Calculated properties

According to r²SCAN, a (1 1 0) slab of VRh [Cmmm, orthorhombic] (V-terminated, with Rh beneath) has a site-projected magnetic moment of the outermost V atoms of 1.43 Bohr magnetons.
According to r2SCAN with the gap of HSE06, with independent particles, PbTi2GeW2O12 [Pc, monoclinic] has a thin-film extinction coefficient (k) at λ = 532 nm of 0.00 and a refractive index n of the film at 532 nm of 2.70.
At the BEEF-vdW level, V6Ga2C [I4/mmm] (remark: doubtful: the cell's symmetry or starting geometry may have kept it from a lower structure) shows an average DOS within approximately ±0.2 eV of the Fermi level of 0.858 states/eV per atom.
At the r2SCAN+U level, KPu2SnCl8 [P2/m, monoclinic] shows a magnitude of the Pu spin magnetic moment with spin-orbit coupling of 4.97 Bohr magnetons and a total m_s (with SOC) of 10.73 μB per formula unit.
According to r²SCAN, Au2InSn2 [P21/m] has a shear modulus of elasticity of 12.9 GPa, a Young's modulus of 36.1 GPa, a Poisson ratio (ν) of 0.41, a crystal density of 10.5 g/cc, an incompressibility K of 60.7 GPa and a universal elastic anisotropy index of 3.0.
According to r2SCAN+rVV10, MoSi2 (101)/Pd2Si (0001) has a work per unit area to separate the interface into two free surfaces of 3.05 J/m^2, a shortest interfacial contact distance of 2.31 Å and a work function of the film minus that of the substrate of 0.43 eV.
At the r2SCAN+U level, SrNpVO6 [P312, trigonal] shows a ΔH_f of -2.92 eV per atom.
At the r²SCAN level, Ca2CuAu [P2_1/m, monoclinic] shows an unscreened Drude plasma frequency ħω_p of 4.55 eV, a smallest principal Drude plasma energy ħω_p of 3.74 eV, a lowest plasmon energy of 8.48 eV, a plasmonic quality factor −ε_1/ε_2 at 633 nm of 0.45, a solar energy absorption of an opaque layer of 36 % and a light transmittance τ_v of a 10 nm layer of 38 %.